First-principles data

Within PBEsol, Zn$_4$InHg$_3$Al$_4$ (No. 107) is found to have a Debye temperature from elastic constants of 161.8 K.
Ba$_2$Au$_2$Sn (No. 71) was studied in HSE06, where its Debye temperature from elastic constants equals 150.6 K.
Within r²SCAN, Pb$_2$IrBiO$_6$ (No. 148) is found to have a Debye temperature from elastic constants of 284.1 K.
Within MACE-MPA-0 (machine-learned potential), KCd$_2$InTe$_2$Se$_2$ (No. 42) is found to have a Debye temperature from elastic constants of 137.6 K.